FrLaO₂ (R3̄m) by HSE -> formation enthalpy -2.53 eV per atom
RhPtZn₂ (Fm3̄m) by r²SCAN -> formation enthalpy -0.58 eV per atom
Cu₃S₂ (Im3̄) by r²SCAN -> formation enthalpy -0.07 eV per atom
CoPt₃O₄ (C2/m) by r2SCAN+U -> formation enthalpy -0.72 eV per atom